| formula | symmetry | method | result |
|---|---|---|---|
| K2TeClF5 | P21/c | DFT-r2SCAN | electric field gradient V_zz at Te -38.6 ×10²¹ V/m²; EFG asymmetry parameter η at the Te site 0.05; electric field gradient V_zz at Cl 0.63 ×10²¹ V/m²; EFG asymmetry parameter η at the Cl site 0.66; magnitude of the Cl quadrupole coupling constant 1.24 MHz; highest ν_NQR(Cl) 0.665 MHz |
| CaTiF5 | P2_1/c | r2SCAN+U | electric field gradient V_zz at Ca -2.26 ×10²¹ V/m²; EFG asymmetry parameter η at the Ca site 0.59; magnitude of the Ca quadrupole coupling constant 2.23 MHz; highest ν_NQR(Ca) 0.461 MHz; electric field gradient V_zz at Ti 6.94 ×10²¹ V/m²; EFG asymmetry parameter η at the Ti site 0.83 |
| LiSr3TcO6 | R-3c | DFT-r2SCAN | electric field gradient V_zz at O 4.22 ×10²¹ V/m²; EFG asymmetry parameter η at the O site 0.08; magnitude of the O quadrupole coupling constant 2.61 MHz; highest ν_NQR(O) 0.782 MHz |
| MnRhTe4 | P2/m | r2SCAN+rVV10 | electric field gradient V_zz at Mn 1.37 ×10²¹ V/m²; EFG asymmetry parameter η at the Mn site 0.19; magnitude of the Mn quadrupole coupling constant 11.0 MHz; highest ν_NQR(Mn) 3.27 MHz; electric field gradient V_zz at Rh 2.43 ×10²¹ V/m²; EFG asymmetry parameter η at the Rh site 0.27 |
| Ba2CeCu2Se5 | C2/m | r2SCAN+rVV10 | electric field gradient V_zz at Ba 4.88 ×10²¹ V/m²; EFG asymmetry parameter η at the Ba site 0.69; magnitude of the Ba quadrupole coupling constant 27.8 MHz; highest ν_NQR(Ba) 15.0 MHz; electric field gradient V_zz at Cu 1.34 ×10²¹ V/m²; EFG asymmetry parameter η at the Cu site 0.08 |
| Ti2AuGa | P4/mmm | DFT-r2SCAN | electric field gradient V_zz at Ti 1.49 ×10²¹ V/m²; EFG asymmetry parameter η at the Ti site 0.00; magnitude of the Ti quadrupole coupling constant 8.89 MHz; highest ν_NQR(Ti) 1.91 MHz; electric field gradient V_zz at Ga -8.76 ×10²¹ V/m²; EFG asymmetry parameter η at the Ga site 0.00 |
| TlVCl4 | I41/amd | r2SCAN+U+rVV10 | electric field gradient V_zz at Cl 8.99 ×10²¹ V/m²; EFG asymmetry parameter η at the Cl site 0.29; magnitude of the Cl quadrupole coupling constant 17.8 MHz; highest ν_NQR(Cl) 9.01 MHz |
| C28H32Br2CuN8O2 | P-1 | r2SCAN+rVV10 | electric field gradient V_zz at Cu -12.3 ×10²¹ V/m²; EFG asymmetry parameter η at the Cu site 0.04; magnitude of the Cu quadrupole coupling constant 65.2 MHz; highest ν_NQR(Cu) 32.6 MHz; electric field gradient V_zz at O -13.7 ×10²¹ V/m²; EFG asymmetry parameter η at the O site 0.83 |